Calculated properties

monoclinic Tb2Te4O11 [C2/c], at 300 K / r2SCAN / phonon frequency below which 50% of the heat is carried: 40 cm⁻¹ / phonon frequency below which 90% of the heat is carried: 139 cm⁻¹
tetragonal VTi4Ge3 [I4/mcm] / r2SCAN / magnetic moment per atom: 0.00 Bohr magnetons per atom
monoclinic PbGe3Se6 [Pm], +4.5% shear strain between [100] and [010] / HSE06 / density of electronic states g(E) within roughly 0.2 eV on either side of the Fermi level: 0.216 states/eV per atom
tetragonal In2SbP [I-42d], temperature: 300 / r2SCAN / κL along the highest-κ direction at room temperature (r2SCAN, BTE): 14.08 W/mK / isotopically pure average lattice thermal conductivity at room temperature (r2SCAN, BTE): 13.91 W/mK / r2SCAN four-phonon scattering fraction for heat-carrying modes at room temperature: 15 % / MFP below which phonons contribute 50% of κ_lat at room temperature (r²SCAN, BTE): 400.1 nm / aa component of the lattice thermal conductivity tensor at room temperature (BTE with r2SCAN force constants): 14.08 W/mK / b-axis lattice thermal conductivity at room temperature from the Boltzmann transport equation with r2SCAN: 14.08 W/mK
Hf2Zr2NbS10 [P-3m1] / r2SCAN+D3(BJ) / density of electronic states g(E) within roughly 0.4 eV on either side of the Fermi level: 0.190 states/eV per atom
cubic Zn2Pu [Fd-3m] / r2SCAN (remark: metallic, and in good metals electrons carry most of the heat) / Pugh's ductility index (B/G): 1.70 / speed of longitudinal sound waves: 3.36 km s⁻¹ / vt: 1.93 km s⁻¹ / mean sound speed: 2.14 km s⁻¹ / Debye temp.: 240 K / minimum lattice thermal conductivity: 0.57 W/mK
monoclinic UNa2O2Cl4 [C2/m] / r2SCAN+rVV10 / magnitude of e²qQ/h at the Cl site: 11.4 MHz / position of the highest-frequency peak in the chlorine NQR spectrum: 6.35 MHz
monoclinic PbGe2Cl6 [C2/m] / PBEsol / wavenumber of the lowest-lying optical phonon at the Brillouin zone centre (negative if imaginary): -34.37 cm⁻¹ / average ε∞: 3.195 / directionally averaged long-wavelength refractive index: 1.787
monoclinic CrTiLiNaSe4 [P2], 2 + 2 superlattice / LDA (remark: doubtful: it includes the strain energy of another functional's geometry) / ΔEf: -0.92 eV per atom
monoclinic AlHf2Si [P21/m] / r2SCAN / ΔEf: -0.67 eV per atom
monoclinic BiIn2K2Sb [C2/m] / r2SCAN+rVV10 / T_vis (daylight, 10 nm thick film): 30 % / plasmonic quality factor −ε1/ε2 at 1550 nm: 0.00 / R(1550 nm): 36 % / reflectance difference between polarizations at 1550 nm: 6 points
rhombohedral Yb2SI2 [R-3m] / r2SCAN+rVV10 / closest Yb–S contact distance: 2.83 angstrom / closest Yb–I contact distance: 3.06 angstrom
rhombohedral Sr2SbI [R-3m] / r2SCAN+rVV10 / distance to the convex hull: 9 meV/atom / cohesive energy: 3.61 eV per atom / density: 4.48 g/cm^3 / E_form (SOC): -1.570 eV per atom
hexagonal GaTlSSe [P63mc], +3.6% uniaxial strain along [11-20] / HSE06+D3 / mean transverse normal strain: -0.908 %
orthorhombic Au2Sr6S [Pnnm] / r2SCAN / density of states at the Fermi level: 0.50 per eV per atom
monoclinic Ti2Te3Se [Pm] / r2SCAN+rVV10 / Fermi-level DOS projected onto Ti 3d orbitals (per eV per Ti atom): 0.75 / Fermi-level DOS projected onto Te 5s orbitals (per eV per Te atom): 0.006 / Fermi-level DOS projected onto Te 5p orbitals (per eV per Te atom): 0.12 / Fermi-level DOS projected onto Se 4p orbitals (per eV per Se atom): 0.089
monoclinic Ag2KRb3P2 [Pm] / r2SCAN+rVV10 / computed direct gap Eg^dir: 1.40 eV
Ba2InSbSe5 [Cmc21] / HSE06 + spin-orbit coupling / intrinsic thermopower at 900 K with a scattering rate proportional to the density of states: -571 μV K⁻¹
triclinic Al3GaO6 [P-1], missing Ga atom / r2SCAN with HSE06 band edges (remark: further charges may be stable) / transition level ε(3+/2+) measured from the VBM: 0.21 eV / transition level ε(3+/2+) measured down from the CBM: 5.55 eV / transition level ε(2+/1+) measured from the VBM: 1.02 eV / transition level ε(2+/1+) measured down from the CBM: 4.74 eV / transition level ε(1+/0) measured from the VBM: 1.08 eV / transition level ε(1+/0) measured down from the CBM: 4.68 eV
triclinic Cu2Li2CsBr6 [P-1] / r2SCAN+rVV10 / local magnetic moment on Cu: 0.31 Bohr magnetons
I-42d CuInTe2(001) on C2/c Li3TaO4(001) / r2SCAN+rVV10 / work of separation: 0.308 J m-2 / minimum interfacial distance: 2.35 angstrom / interfacial dipole energy: 1.51 eV
rhombohedral BiRbF6(11-20) surface [R-3], 11.7 Å film / HSE06 (remark: doubtful: it includes the strain energy of another functional's geometry) / E_surf: 0.06 J m-2
rhombohedral AuNa3Te2 [R-3c] / HSE06 / computed direct gap Eg,dir: 3.104 eV / hole conductivity effective mass (directional harmonic mean): 0.787 mₑ
tetragonal Al4Cr3 [I4/mmm] / PBEsol / density of electronic states g(E) within roughly 0.2 eV on either side of the Fermi level: 0.486 states/eV per atom / spin polarization near EF: -14.90 % / Voigt–Reuss–Hill shear modulus: 97.88 GPa / E_Hill: 240.8 GPa / elastic stiffness constant C11: 267.4 GPa / elastic stiffness constant C12: 94.17 GPa